We ran GGA-PBEsol on Co4 Pt3(100) surface (I4/mmm) (6.6 Å thick) and found that its N(E) within ~0.2 eV of E_F is 1.172 states/eV per atom, its spin polarization P close to the Fermi level is -58.64 % and its maximum site-projected spin moment is 1.996 μB.
We ran r²SCAN on PbPdPt2O6 (Cmmm) and found that its N(E) within ~0.2 eV of E_F is 0.300 states/eV per atom.
We ran TPSS on PbSi3CGe3 (Amm2) (+2.25% biaxial strain in the (010) plane) and found that its N(E) within ~0.2 eV of E_F is 0.270 states/eV per atom.
We ran vdW-DF-C09 on Al2 As3 In2 N1 (P3m1) and found that its N(E) within ~0.2 eV of E_F is 0.082 states/eV per atom.
We ran r²SCAN on S1 Te1 W1(001) surface (F-43m) (10.2 Å thick) and found that its N(E) within ~0.2 eV of E_F is 0.549 states/eV per atom.
We ran r²SCAN on Bi2 P1 Sb1 Tl4 (I-4) and found that its N(E) within ~0.2 eV of E_F is 0.134 states/eV per atom.
When Ge1 Ni1 Zr1(11-20) surface (P63mc) (6.1 Å thick) is calculated with TASK, the N(E) within ~0.2 eV of E_F is 0.943 states/eV per atom.
We ran vdW-DF-C09 on Ag3 O4(010) surface (P21/c) (13.8 Å thick) and found that its N(E) within ~0.2 eV of E_F is 0.533 states/eV per atom.